Q: What does r2SCAN give for tetragonal Pt₁₂CoFe₃ (P4/mmm)?
A: The abs(m_spin) on Fe (SOC) is 3.58 μ_B and the abs(m_spin) on Co (SOC) is 2.34 μ_B.

Task: estimate the r2SCAN+SOC result for MgS (Pm-3n).
Answer: spin-orbit split-off energy 0.019 eV, energy separation of the spin-split valence bands 0.00 meV, spin-splitting parameter α of the valence band 0.00 eV Å, conduction-band spin splitting 0.00 meV and spin-splitting coefficient α for conduction electrons 0.00 eV Å